PBEsol predicts that URuGa5 (P4/mmm) (remark: not the ground state) has a unit cell volume (7 atoms) of 122.5 Å³. PET-MAD-S 1.6 (machine-learned potential) predicts that Ga2AlN2P (Imm2) has a unit cell volume of 164.1 Å³ and a number of formula units Z of 2. PET-OMat-S (machine-learned potential) predicts that Co2Pd3Pt4 (C2/m) has a volume of the unit cell of 262.8 Å³, a number of formula units Z of 2 and a volume per atom of 14.60 Å³. r2SCAN+SOC predicts that Sc3Au2Al2Zn2 (Cm) has a unit cell volume of 321.8 Å³ and a number of atoms in the cell of 18. PBEsol gives ordered Ba0.5Sr0.5O (P-6m2) a conventional cell volume of 72.87 Å³, a number of atoms in the cell of 4 and a volume per atom of 18.22 Å³. PBE gives Al2AsN (P-4m2) a unit cell volume of 64.79 Å³, a number of formula units Z of 1 and a volume per atom of 16.20 Å³. PBE gives TiMoN2 (P-6m2) a cell volume V (4 atoms) of 39.70 Å³ and a volume per atom of 9.925 Å³. HSE06 predicts that SnGe2SiSe8 (P-4) has a cell volume V of 351.0 Å³ and a number of atoms in the cell of 12. PET-OMat-S (machine-learned potential) gives Zr2PbC (P63/mmc) a unit cell volume of 150.4 Å³ and a number of formula units Z of 2. r2SCAN predicts that NaTaN2 (R-3m) has a unit cell volume (hexagonal axes) of 142.7 Å³, a number of atoms in the cell of 12 and a volume per atom of 11.89 Å³. r2SCAN+rVV10 gives PbF2 (P-62m) a unit cell volume (Z = 3) of 137.3 Å³. PET-MAD-S 1.6 (machine-learned potential) predicts that NaTaF6 (P4_2/mcm) has a cell volume V (16 atoms) of 218.5 Å³ and a volume per atom of 13.66 Å³. r2SCAN gives PbIn2PuO8 (Cmmm) a volume of the conventional unit cell (24 atoms) of 325.0 Å³. SCAN gives LiGaO2 (I41/amd) a unit-cell volume (16 atoms) of 138.0 Å³ and a volume per atom of 8.623 Å³. MEAM (force field) predicts that L11 NiCu has a unit-cell volume (hexagonal axes, Z = 3) of 68.07 Å³. r2SCAN gives CuZn2GaS4 (I-4) a volume of the unit cell of 305.0 Å³ and a number of atoms in the cell of 16. r2SCAN predicts that W3C2 (P6_3/mmc) has a cell volume V of 116.7 Å³ and a number of formula units Z of 2. r2SCAN+rVV10 gives In(TeO3)Cl (P2_1/c) a unit-cell volume (24 atoms) of 392.6 Å³ and a volume per atom of 16.36 Å³. r2SCAN gives HoBiS3 (Pnma) a cell volume (20 atoms) of 465.0 Å³. r2SCAN predicts that CaAu2Si2 (I4/mmm) has a cell volume V of 188.7 Å³ and a number of formula units Z of 2. SevenNet-0 (machine-learned potential) predicts that WRh2 (Cmcm) has a cell volume (12 atoms) of 176.3 Å³. HSE06+D3 predicts that ZrSn5S12 (P2/m) has a cell volume V (18 atoms) of 391.7 Å³. r2SCAN predicts that SmTc2Ge2 (I4/mmm) has a unit-cell volume (Z = 2) of 185.0 Å³. r2SCAN gives Na6Hf2O7 (C2/c) a cell volume V of 758.4 Å³ and a number of atoms in the cell of 60.